First-principles data

Ti2NbMn (P4/mmm) was studied in r2SCAN, where its net moment per formula unit equals 0.00 μB.
Na2RbBN2 (I4/mmm) was studied in r2SCAN, where its net moment per formula unit equals 0.00 μB.
Within r2SCAN+D3, MnSiO3 (P21/c) (remark: D3 may have made this false; in its own antiferromagnetic order) is found to have a net moment per formula unit of 0.00 μB.
Within r2SCAN, Ga2Si2O7 (P21/c) is found to have a net moment per formula unit of 0.00 μB.
GaFeMn2 (Fm-3m) was studied in SOGGA (remark: other calculations of this phase find no net moment), where its net moment per formula unit equals 7.08 μB.
Within r2SCAN+rVV10, InY3 (P63/mmc) is found to have a net moment per formula unit of 1.8 μB.
Ni2CoAu3O6 (C2/m) was studied in r2SCAN (remark: not the ground state), where its net moment per formula unit equals 2.08 μB.
Within PBE, NiIrCo2As2 (P-62m) (remark: another spin order may be lower) is found to have a net moment per formula unit of 0.95 μB.
BeSiAsP (Pmm2) was studied in r2SCAN, where its net moment per formula unit equals 0.00 μB.
wurtzite HgS was studied in PBEsol, where its net moment per formula unit equals 0.00 μB.
CoPd2As (Pnma) was studied in PBE, where its net moment per formula unit equals 0.00 μB.
CuBe (P4/nmm) was studied in PBEsol, where its net moment per formula unit equals 0.00 μB.
Within HSE06, Ni3Cu (R-3m) is found to have a net moment per formula unit of 2.51 μB.
Within HSE06, orthorhombic FeLuO3 (remark: in its own antiferromagnetic order) is found to have a net moment per formula unit of 0.00 μB.
SnAl2Au2 (P63/mmc) was studied in r2SCAN, where its net moment per formula unit equals 0.00 μB.
CuPd3Hf2 (P4mm) was studied in r2SCAN, where its net moment per formula unit equals 0.00 μB.
Within r2SCAN, Ta2NiSi2 (C2/m) is found to have a net moment per formula unit of 0.00 μB.
RuTcP3O12 (R-3) was studied in r2SCAN, where its net moment per formula unit equals 0.00 μB.
Within r2SCAN, RbIO4 (I41/amd) is found to have a net moment per formula unit of 0.00 μB.
Within r2SCAN, CrInTeO6 (P-31c) is found to have a net moment per formula unit of 0.00 μB.
Within r2SCAN, BaO (R3m) is found to have a net moment per formula unit of 0.00 μB.
Ti3MnFe2 (P4/mmm) was studied in LDA, where its net moment per formula unit equals 0.06 μB.
In3Ag3Mg (R-3) was studied in r2SCAN, where its net moment per formula unit equals 0.00 μB.
ZrIrCoAl (F-43m) was studied in LDA (remark: doubtful: the smearing may have much effect on the result; other calculations of this phase find no net moment), where its net moment per formula unit equals 0.59 μB.
Au4ZnGa7 (P-43m) was studied in r2SCAN, where its net moment per formula unit equals 0.00 μB.
Within vdW-DF-C09, MoCaF6 (Fm-3m) (remark: other calculations of this phase find no net moment) is found to have a net moment per formula unit of 2.0 μB.
V2Rb2Br5Cl (Amm2) was studied in PBEsol (remark: not the ground state), where its net moment per formula unit equals 6.0 μB.
Within r2SCAN, Pd12Tl4B (Cmmm) is found to have a net moment per formula unit of 0.00 μB.
Within r2SCAN, Sc4O7H3F (Pm) is found to have a net moment per formula unit of 0.00 μB.
Within vdW-DF, NiCo2Al (P21/m) (remark: another spin order may be lower) is found to have a net moment per formula unit of 2.61 μB.
Within r2SCAN, LiGd3SiS7 (P63) is found to have a net moment per formula unit of 7.00 μB.
ZnCu2B2S5 (C2) was studied in HSE06, where its net moment per formula unit equals 0.00 μB.